First-principles data

| formula | symmetry | functional | result |
|---|---|---|---|
| ordered CaBr0.5Cl1.5 | C2/m | r²SCAN+rVV10 | average QTAIM atomic volume of Ca 13.4 Å3; average QTAIM atomic volume of Br 39.3 Å3; average QTAIM atomic volume of Cl 33.8 Å3 |
| C2HAg2ClN2S2 | P21/c | r²SCAN+rVV10 | average QTAIM atomic volume of Ag 21.3 Å3; average QTAIM atomic volume of C 9.3 Å3; average QTAIM atomic volume of N 11.9 Å3; average QTAIM atomic volume of H 5.2 Å3; average QTAIM atomic volume of S 22.5 Å3; average QTAIM atomic volume of Cl 28.7 Å3 |
| CoIr4La2P3 | P-4m2 | r2SCAN | average QTAIM atomic volume of La 18.8 Å3; average QTAIM atomic volume of Co 11.3 Å3; average QTAIM atomic volume of Ir 19.2 Å3; average QTAIM atomic volume of P 14.7 Å3 |
| alpha-BeO4S | - | r2SCAN | average QTAIM atomic volume of Be 1.4 Å3; average QTAIM atomic volume of S 3.3 Å3; average QTAIM atomic volume of O 16.2 Å3 |
| Ag3ClF4 | Cc | r2SCAN | average QTAIM atomic volume of Ag 17.5 Å3; average QTAIM atomic volume of Cl 25.7 Å3; average QTAIM atomic volume of F 14.2 Å3 |
| MoN2 | P63/mmc | r2SCAN | average QTAIM atomic volume of Mo 10.8 Å3; average QTAIM atomic volume of N 8.8 Å3 |
| Pt2Sc3Zn | P-3m1 | r2SCAN | average QTAIM atomic volume of Sc 10.7 Å3; average QTAIM atomic volume of Pt 28.6 Å3; average QTAIM atomic volume of Zn 18.5 Å3 |
| Cs4Ge8O20U | P21/c | r²SCAN+U | average QTAIM atomic volume of Cs 38.3 Å3; average QTAIM atomic volume of U 17.2 Å3; average QTAIM atomic volume of Ge 7.7 Å3; average QTAIM atomic volume of O 16.9 Å3 |
| HgI6Sb2 | P-31m | r²SCAN+rVV10 | average QTAIM atomic volume of Hg 40.6 Å3; average QTAIM atomic volume of Sb 23.3 Å3; average QTAIM atomic volume of I 48.2 Å3 |
| As4Cl3Nd5O12 | P2/c | r2SCAN | average QTAIM atomic volume of Nd 16.6 Å3; average QTAIM atomic volume of As 15.6 Å3; average QTAIM atomic volume of O 13.5 Å3; average QTAIM atomic volume of Cl 28.3 Å3 |
| Mn4Ta5Ti | P4/mmm | r2SCAN | average QTAIM atomic volume of Ti 11.3 Å3; average QTAIM atomic volume of Ta 16.2 Å3; average QTAIM atomic volume of Mn 13.9 Å3 |
| Sc12Fe6Ga | Im-3 | r2SCAN | average QTAIM atomic volume of Sc 14.5 Å3; average QTAIM atomic volume of Fe 25.7 Å3; average QTAIM atomic volume of Ga 38.1 Å3 |
| Al4IrRh | C2/m | r2SCAN | average QTAIM atomic volume of Rh 26.6 Å3; average QTAIM atomic volume of Ir 31.2 Å3; average QTAIM atomic volume of Al 6.5 Å3 |
| As3Ca2Ni4Pt | P-4m2 | r2SCAN | average QTAIM atomic volume of Ca 12.8 Å3; average QTAIM atomic volume of Ni 13.6 Å3; average QTAIM atomic volume of Pt 21.3 Å3; average QTAIM atomic volume of As 20.1 Å3 |
| Al2Au8Si | Immm | r2SCAN | average QTAIM atomic volume of Au 20.5 Å3; average QTAIM atomic volume of Al 7.3 Å3; average QTAIM atomic volume of Si 10.9 Å3 |
| Cs2O6P2Sr | R-3m | r2SCAN | average QTAIM atomic volume of Cs 32.1 Å3; average QTAIM atomic volume of Sr 17.3 Å3; average QTAIM atomic volume of P 5.5 Å3; average QTAIM atomic volume of O 17.0 Å3 |
| AuCs2K3P2 | P63/mmc | r²SCAN+rVV10 | average QTAIM atomic volume of Cs 41.5 Å3; average QTAIM atomic volume of K 23.9 Å3; average QTAIM atomic volume of Au 36.4 Å3; average QTAIM atomic volume of P 42.7 Å3 |
| Nb6SnTi2 | C2/m | r2SCAN | average QTAIM atomic volume of Ti 12.3 Å3; average QTAIM atomic volume of Nb 19.1 Å3; average QTAIM atomic volume of Sn 24.3 Å3 |
| TlCu(CO3)(OH) | P63/m | r²SCAN+U+rVV10 | average QTAIM atomic volume of Tl 31.6 Å3; average QTAIM atomic volume of Cu 9.3 Å3; average QTAIM atomic volume of H 2.9 Å3; average QTAIM atomic volume of C 3.4 Å3; average QTAIM atomic volume of O 13.4 Å3 |
| Hf2NNi | Cmcm | r2SCAN | average QTAIM atomic volume of Hf 13.0 Å3; average QTAIM atomic volume of Ni 16.5 Å3; average QTAIM atomic volume of N 12.9 Å3 |
| rutile F2Fe | - | r²SCAN+U | average QTAIM atomic volume of Fe 9.8 Å3; average QTAIM atomic volume of F 13.5 Å3 |
| Th2OsI2 | R-3m | r²SCAN+rVV10 | average QTAIM atomic volume of Th 23.6 Å3; average QTAIM atomic volume of Os 29.9 Å3; average QTAIM atomic volume of I 44.6 Å3 |
| Cl8InSn2Y | P-1 | r²SCAN+rVV10 | average QTAIM atomic volume of Y 14.2 Å3; average QTAIM atomic volume of In 31.4 Å3; average QTAIM atomic volume of Sn 25.2 Å3; average QTAIM atomic volume of Cl 31.8 Å3 |
| AsTeSe2 | P1 | r²SCAN+rVV10 | average QTAIM atomic volume of As 24.2 Å3; average QTAIM atomic volume of Te 37.9 Å3; average QTAIM atomic volume of Se 32.6 Å3 |